r2SCAN meta-GGA gives orthorhombic CoGdC₂ (Amm2, orthorhombic) a Co quadrupolar coupling constant C_Q (absolute value) of 93.0 MHz, a highest nuclear quadrupole resonance frequency of cobalt of 19.8 MHz, a V_zz(C) of -2.86 ×10²¹ V/m² and a quadrupole asymmetry parameter for carbon of 0.96. r2SCAN meta-GGA gives BaCo2Ga3Al6 (P6/mmm) a Co quadrupolar coupling constant C_Q (absolute value) of 27.1 MHz, a highest nuclear quadrupole resonance frequency of cobalt of 5.81 MHz, a V_zz(Ga) of -16.4 ×10²¹ V/m², a quadrupole asymmetry parameter for gallium of 0.37, a Ga quadrupolar coupling constant C_Q (absolute value) of 67.9 MHz and a highest nuclear quadrupole resonance frequency of gallium of 34.7 MHz. r2SCAN meta-GGA gives Zr3Pt2AuAl3 (P-62m) an Al quadrupolar coupling constant C_Q (absolute value) of 3.83 MHz and a highest nuclear quadrupole resonance frequency of aluminum of 1.13 MHz. r2SCAN meta-GGA predicts that TaVMo (P4/nmm) has a V quadrupolar coupling constant C_Q (absolute value) of 1.62 MHz, a highest nuclear quadrupole resonance frequency of vanadium of 0.348 MHz, a V_zz(Mo) of 1.56 ×10²¹ V/m², a quadrupole asymmetry parameter for molybdenum of 0.00, a Mo quadrupolar coupling constant C_Q (absolute value) of 0.828 MHz and a highest nuclear quadrupole resonance frequency of molybdenum of 0.248 MHz. r2SCAN meta-GGA predicts that tetragonal AuVNb₂N (P4/mmm, tetragonal) has a V quadrupolar coupling constant C_Q (absolute value) of 7.63 MHz, a highest nuclear quadrupole resonance frequency of vanadium of 1.63 MHz, a V_zz(N) of 1.17 ×10²¹ V/m², a quadrupole asymmetry parameter for nitrogen of 0.00, a N quadrupolar coupling constant C_Q (absolute value) of 0.576 MHz and a highest nuclear quadrupole resonance frequency of nitrogen of 0.432 MHz. r2SCAN meta-GGA gives TaNiRuIr (Pmmm) a Ni quadrupolar coupling constant C_Q (absolute value) of 4.58 MHz, a highest nuclear quadrupole resonance frequency of nickel of 2.30 MHz, a V_zz(Ru) of 5.97 ×10²¹ V/m², a Ru quadrupolar coupling constant C_Q (absolute value) of 66.4 MHz and a highest nuclear quadrupole resonance frequency of ruthenium of 19.4 MHz. r2SCAN meta-GGA predicts that monoclinic Ag₃Cu₂La₂ (C2/m, monoclinic) has a Cu quadrupolar coupling constant C_Q (absolute value) of 28.1 MHz and a highest nuclear quadrupole resonance frequency of copper of 15.2 MHz. r2SCAN+rVV10 gives monoclinic AlSHSe (Cm, monoclinic) a H quadrupolar coupling constant C_Q (absolute value) of 0.141 MHz, a highest nuclear quadrupole resonance frequency of hydrogen of 0.109 MHz, a V_zz(Se) of -12.6 ×10²¹ V/m², a quadrupole asymmetry parameter for selenium of 0.15, a V_zz(S) of -14.9 ×10²¹ V/m² and a quadrupole asymmetry parameter for sulfur of 0.95.